Simulation summary

formula & symmetry & case & functional & phonon-limited resistivity at 300 K in r2SCAN, with any correction for spin-orbit coupling [μΩ cm] & phonon-limited resistivity at 300 K along the best direction [μΩ cm] & ratio of the highest to the lowest resistivity by direction & mean free path of electrons at 300 K in r2SCAN, with any correction for spin-orbit coupling [nm] & Drude lifetime of the electrons at 300 K in r2SCAN, with any correction for spin-orbit coupling [fs] & resistivity at 300 K of a square wire 8 nm wide in r2SCAN, with any correction for spin-orbit coupling [μΩ cm] \\
\hline
Ca2Th2N3 & R-3m & spin-orbit: if heavy & the Boltzmann equation for a metal (on r2SCAN's electron-phonon coupling, with PBEsol's spin-orbit correction) & 30.60 & 20.98 & 17.76 & 10.7 & 13.5 & 38.3 \\